r2SCAN with spin–orbit coupling run on trigonal Cd2 P2 Sr1 (space group P3̄m1), hole carriers finished: S (900 K, doping 1e+18 cm⁻³) = 652 μV/K, S (900 K, doping 1e+19 cm⁻³) = 457 μV/K, S (900 K, doping 1e+20 cm⁻³) = 266 μV/K, S (900 K, doping 1e+21 cm⁻³) = 105 μV/K
r2SCAN shifted to the HSE06 gap run on monoclinic Cu1 K1 S1 Se2 Ti1 (space group P2₁/m) finished: refractive index in the long-wavelength limit = 3.08, electronic contribution to the dielectric constant = 9.48, refractive index at 589 nm = 3.76, static electronic birefringence = 0.788, birefringence at a wavelength of 589 nm = 1.739, absorption threshold for vertical transitions at α = 1 μm⁻¹ = 0.78 eV
DFT-r2SCAN run on orthorhombic P2 S6 Ti1 (space group Fdd2) finished: maximum longitudinal piezoelectric modulus e = 0.19 C/m2, magnitude of the piezoelectric charge constant under hydrostatic pressure = 7.7 pC/N, max. coupling kt² = 0.6 %, max. e31,f (clamped film) = 0.09 C/m2, energy harvesting figure of merit in the optimum orientation = 0.2 GPa
r2SCAN+rVV10 run on BaCuSbTe3 (space group P21/m) finished: m*_DOS (electrons) = 0.40 m₀, effective density of states for electrons at room temperature = 6.2e+18 per cm³, energy difference between the first and second conduction bands = 0.24 eV, effective mass of holes = 0.90 m₀, DOS effective mass m*_DOS (holes) = 3.3 m₀, hole effective density of states (Nv) at room temperature = 1.5e+20 per cm³
r2SCAN+rVV10 run on triclinic (C₆H₁₀N₂)Cl₂ (space group P1̄) finished: energy above hull (E_hull) = 147 meV per atom, cohesion energy = 4.40 eV per atom, calculated density = 1.57 g cm⁻³
PET-MAD-S 1.6 (machine-learned potential) run on orthorhombic Al3 As3 Ga1 Sb1 (space group Pmm2) finished: volume per atom = 24.5 A^3/atom
HSE06 with spin–orbit coupling run on tetragonal Ag1 Se2 Y1 (space group P4̄2₁m) finished: intrinsic carrier concentration ni at T = 900 K = 3.7e+14 per cm³
DFT-r2SCAN run on orthorhombic Cd2 Hg1 S2 Te1 (space group Imm2), +1.5% biaxial strain in the (010) plane finished: volume per atom = 28.9 A^3/atom
r2SCAN+rVV10 run on monoclinic C₂H₈Cl₂N₄NiS₂ (space group Cc) finished: dE_g/dP = -55.8 meV/GPa, calculated V(dE_g/dV) = 0.82 eV, calculated aV (lowest direct gap) = 0.86 eV, logarithmic volume derivative of the magnetic moment = 0.02, bulk modulus −V(∂P/∂V) = 14.6 GPa
r2SCAN+D3(BJ) run on trigonal K4 O6 S1 Se1 (space group P3m1), -1% biaxial strain in the (0001) plane finished: calculated minimum direct band gap = 4.912 eV
DFT-r2SCAN run on tetragonal Ga2 Ni9 Ti1 (space group P4/mmm) finished: magnetization M = 0.14 μB/atom
DD-RSH-CAM run on monoclinic C₁₈H₁₈Br₂N₂ (space group P2₁/c), vacancy on the carbon sublattice (remark: further charges may be stable) finished: (0/-) acceptor level above the valence band = 3.83 eV, (0/-) acceptor level below the conduction band = 1.92 eV, (-/2-) double acceptor level above the valence band = 4.92 eV, (-/2-) double acceptor level below the conduction band = 0.83 eV
r2SCAN+U run on Tl2ZnMnF6 (space group Fm-3m) finished: energy above hull (E_hull) = 0.0 meV per atom, calculated density = 7.30 g cm⁻³, formation energy per atom including spin-orbit coupling = -2.433 eV per atom
r2SCAN+rVV10 with HSE06 band edges run on orthorhombic In₄Se₃(010)/tetragonal AlInP₂(001) [zincblende (100)] interface finished: valence band offset ΔEv (positive if lower in AlInP₂) = 0.43 eV, conduction band offset ΔEc (positive if lower in AlInP₂) = -1.13 eV
DFT-r2SCAN run on monoclinic Al1 F1 O3 Te1 (space group P2₁/c), at 600 K finished: frequency at 50% cumulative lattice thermal conductivity = 67 cm^-1, frequency at 90% cumulative lattice thermal conductivity = 262 cm^-1
DFT-PBEsol run on NbMnNi2 (space group I4/mmm), on the lattice of MoMnNi2 finished: longitudinal sound velocity vl (polycrystalline) = 6.545 km/s, shear sound speed (polycrystalline) = 3.388 km/s, Debye temperature from elastic wave velocities = 497.9 K
DFT-r2SCAN run on tetragonal Fe1 Ga8 Sc2 (space group P4/mmm) finished: elastic stiffness C11 = 173 GPa, elastic stiffness C12 = 31.7 GPa, elastic stiffness C13 = 56.0 GPa, elastic stiffness C33 = 168 GPa, elastic stiffness C44 = 51.1 GPa, elastic stiffness C66 = 46.3 GPa
DFT-HSE06 run on ordered Hf₀.₅Zr₀.₅O₂ (space group Pc), interstitial hydrogen atom next to scandium incorporated on the hafnium sublattice, an ordered alloy finished: Eb (isolated defects minus complex) for EF = Ev + Eg/2 = 0.40 eV, Eb (isolated defects minus complex) for n-type limit, EF = Ec = -0.01 eV, Eb (isolated defects minus complex) for neutral defects = 4.95 eV
DFT-r2SCAN run on ZrRh4Zn2In (space group P4/mmm) finished: zz component of the Zr electric-field-gradient tensor in its principal axis system = 0.65 ×10²¹ V/m², asymmetry parameter η of the Zr EFG tensor = 0.00, abs(CQ) for Zr = 2.75 MHz, highest zero-field quadrupole resonance frequency of the Zr nuclei = 0.825 MHz, zz component of the Rh electric-field-gradient tensor in its principal axis system = -3.06 ×10²¹ V/m², asymmetry parameter η of the Rh EFG tensor = 0.58
r2SCAN with spin–orbit coupling run on monoclinic Au1 Mg1 Na1 Te2 (space group P2/c) finished: r2SCAN band gap with spin-orbit coupling = 1.41 eV
DFT-HSE06 run on ferroelectric orthorhombic HfO₂, indium incorporated on the hafnium sublattice (remark: some electrons of In_Hf(-3) may be the host's own; the host may rearrange around In_Hf(-3)) finished: net spin moment at charge -3 = 0 μB
DFT-r2SCAN run on CeP (space group Pm-3m) finished: magnetization M = 0.00 μB/atom
DFT-HSE06 run on orthorhombic Cs1 Mg1 Si1 Te3 (space group Pbcn) finished: calculated band gap Eg = 2.73 eV
r2SCAN+rVV10 run on eulytine-type Bi₄Ge₃O₁₂(110)/rhombohedral MgTiO₃(101̄4) interface finished: W_sep = 1.30 J/m2, minimum atom–atom distance between film and substrate = 1.77 Å, interface dipole = -0.0281 eV